DFT results

- aluminum tin sulfide (Al2SnS) in I-42d: PET-OMAD-S (machine-learned potential) unit cell volume (16 atoms) 391.8 Å³
- V8Ag in I4/mmm: GGA-PBEsol unit cell volume (18 atoms) 241.1 Å³
- TiIrPt2 in P4/mmm: HSE volume of the unit cell 58.23 Å³, number of formula units Z 1, volume per atom 14.56 Å³
- magnesium mercury telluride (MgHg2Te3) in I-4m2: PET-OMAD-S (machine-learned potential) unit cell volume 410.1 Å³, number of atoms in the cell 12
- Hf2TiSe2Te4 in C2/m: rVV10 unit cell volume 519.1 Å³, number of atoms in the cell 18, volume per atom 28.84 Å³
- Mg-Zr compound Mg5Zr3 in I4/mmm: rev-vdW-DF2 cell volume V (Z = 2) 348.7 Å³, volume per atom 21.79 Å³
- barium magnesium fluoride in Cmc2_1: r²SCAN+rVV10 cell volume 339.1 Å³, number of formula units Z 4
- Ti-Au-Cu compound TiAu2Cu in P4/mmm: EAM (force field) (remark: doubtful: it relaxed to a cell whose proportions differ from the given one's by over 8%) volume of the conventional unit cell (4 atoms) 64.26 Å³
- CdSe3TeZn3 in Pm: PET-MAD-S 1.6 (machine-learned potential) unit cell volume (8 atoms) 204.4 Å³
- Co2GePd2Si3 in Pm: DFT-LDA volume of the conventional unit cell 104.0 Å³, number of formula units Z 1, volume per atom 13.00 Å³
- In2Ti2O7 in Fd-3m: r²SCAN+rVV10 cell volume 975.9 Å³, number of atoms in the cell 88, volume per atom 11.09 Å³
- Rh-Cu compound Rh5Cu in C2/m: r²SCAN+D3(BJ)-ATM unit cell volume 160.4 Å³, number of formula units Z 2
- CHfNTa in R3m: GGA-PBE unit cell volume (hexagonal axes) 138.7 Å³, number of formula units Z 3
- aluminum tin oxide (Al2Sn4O11) in P-1: HSE06+D3(BJ) unit-cell volume (Z = 1) 207.4 Å³
- sodium lithium telluride (NaLiTe) in P4/nmm: GGA-PBEsol unit cell volume 147.3 Å³, number of atoms in the cell 6, volume per atom 24.54 Å³
- VPd2Cu in P4/mmm: GGA-PBEsol cell volume V (Z = 1) 53.31 Å³, volume per atom 13.33 Å³
- BaVAs2O8 in C2/m: CHGNet 0.3.0 (machine-learned potential) unit cell volume (Z = 2) 364.0 Å³
- Sc-Co-Cu-Sn compound Sc2CoCuSn2 in Pmc2_1: DFT-LDA unit cell volume (Z = 2) 206.5 Å³
- GaTeI in Pnnm: r²SCAN+rVV10 cell volume V (Z = 4) 415.9 Å³
- RbNa2P in R3m: GGA-PBEsol cell volume (hexagonal axes) 381.8 Å³, number of atoms in the cell 12
- Hf-Al-Mn compound HfAl2Mn3 in P4/mmm: DFT-LDA (remark: doubtful: it relaxed to a cell whose proportions differ from the given one's by over 8%) unit cell volume 78.39 Å³, number of atoms in the cell 6
- Ca4HfN4 in P-1: r²SCAN volume of the conventional unit cell 301.9 Å³, number of atoms in the cell 18, volume per atom 16.77 Å³
- zinc germanium nitride in I-42d: HSEsol unit-cell volume (16 atoms) 177.3 Å³
- hafnium nitride (Hf12N13) in P-1: r²SCAN volume of the unit cell (Z = 1) 298.2 Å³